Q: What does HSE06+D3 give for CrAt3 (R-3)?
A: The volume of the conventional unit cell (hexagonal axes, 24 atoms) is 827.3 Å³.

Task: estimate the PET-OMat-S (machine-learned potential) result for GaIn2N2As (Imm2).
Answer: volume of the conventional unit cell 219.4 Å³ and number of atoms in the cell 12

Q: What does DFT (PBEsol) give for Ni4PdIrFe2 (Pmmm)?
A: The volume of the conventional unit cell is 94.20 Å³, the number of atoms in the cell is 8 and the volume per atom is 11.77 Å³.

Task: estimate the r2SCAN+D4 result for CsAuO (I4/mmm).
Answer: volume of the conventional unit cell (24 atoms) 638.4 Å³